Computed values

When MnVO4 (C2/c) is calculated with r²SCANh, the cell volume per atom is 12.0 Å³/atom.
We ran GGA-PBEsol on TaCo2Ni (R-3m) (remark: without LO-TO splitting) and found that its maximum zone-center phonon frequency (no LO-TO splitting) is 300 1/cm.
When Al on Ti's site in Ca2TiO4 (Pnma) is calculated with r²SCAN with HSE06 band edges (remark: further charges may be stable), the free-to-bound emission linewidth at 300 K (electron capture in charge state 0) is 0.69 eV.
When La3CoSb (Pm-3m) is calculated with r²SCAN+rVV10, the n(La 5d) per atom summed over filled states is 2.3, the occupied La 5d band center relative to the Fermi level is -2.23 eV, the n(La 4f) per atom summed over filled states is 0.2, the occupied La 4f band center relative to the Fermi level is -1.75 eV, the n(Co 3d) per atom summed over filled states is 7.9 and the occupied Co 3d band center relative to the Fermi level is -2.55 eV.
When LuOBr (P4/nmm) is calculated with r²SCAN+rVV10, the per-axis rms displacement of Lu atoms from equilibrium at 0 K is 0.031 Å, the per-axis rms displacement of O atoms from equilibrium at 0 K is 0.051 Å and the per-axis rms displacement of Br atoms from equilibrium at 0 K is 0.048 Å.
We ran GGA-PBEsol on RbNaMg2As2 (P4mm) and found that its elastic constant C13 is 14.36 GPa, its elastic constant C33 is 22.21 GPa, its elastic constant C44 is 9.42 GPa, its Poisson's ratio (Voigt–Reuss–Hill average) is 0.241, its isotropic aggregate V_P is 3.615 km s⁻¹ and its v_t (polycrystal) is 2.112 km s⁻¹.
When Na3AgSn2O6 (C2/m) is calculated with r²SCANh, the ΔE_f is -1.67 eV/atom.
We ran r²SCAN on PbGeO3 (lead metagermanate) (R-3) and found that its average volume of lead atoms by Bader partitioning is 24.7 Å3, its average volume of germanium atoms by Bader partitioning is 8.1 Å3 and its average volume of oxygen atoms by Bader partitioning is 15.8 Å3.
We ran HSE06 on CaIn2As2 (R-3m) and found that its calculated E_g (direct) is 0.38 eV and its calculated E_g (with SOC) is 0.36 eV.
When boron-site beryllium in CaGe(BO3)2 (R-3) is calculated with r²SCAN with HSE06 band edges (remark: further charges may be stable), the no. of unpaired e⁻ (charge +2) is 1, the no. of unpaired e⁻ (charge 0) is 1 and the no. of unpaired e⁻ (charge -1) is 0.00.
When RhAuSn2 (P-3m1) is calculated with r²SCAN, the ΔE_f is -0.34 eV/atom.
We ran GGA-PBEsol on a (113)-oriented WMoB surface (Fmmm) and found that its E_surf is 3.38 J/m2.